{"formula": "monoclinic IrSbSe4", "sg": "C2/m", "xc": "r2SCAN+rVV10", "phonon entropy S_ph(50 K) [J/(mol K)]": 21.0, "phonon entropy S_ph(100 K) [J/(mol K)]": 69.0, "phonon entropy S_ph(200 K) [J/(mol K)]": 150.0, "phonon entropy S_ph(298 K) [J/(mol K)]": 205.2, "phonon entropy S_ph(600 K) [J/(mol K)]": 306.6, "phonon entropy S_ph(1000 K) [J/(mol K)]": 382.2}
{"formula": "orthorhombic MgNi5P2", "sg": "Immm", "xc": "r2SCAN", "formation energy relative to the convex hull [meV per atom]": 27, "cohesive energy per atom [eV atom⁻¹]": 4.47, "N(E_F) [per eV per atom]": 0.59, "bare Sommerfeld coefficient [mJ/(mol K²)]": 11.12, "theoretical density [g/cm^3]": 6.52}
{"formula": "Co3Ni", "sg": "I4/mmm", "case": "-1% uniaxial strain along [110]", "xc": "PBEsol+DMFT", "electronic heat capacity coefficient [mJ/(mol K²)]": 74.36}
{"formula": "orthorhombic BiMnO4", "sg": "Cmmm", "xc": "r2SCAN+U", "formation energy relative to the convex hull [meV per atom]": 139, "N(E_F) [per eV per atom]": 0.10, "bare Sommerfeld coefficient [mJ/(mol K²)]": 1.38, "theoretical density [g/cm^3]": 7.57, "formation energy E_f calculated with spin–orbit coupling (SOC) [eV atom⁻¹]": -1.327}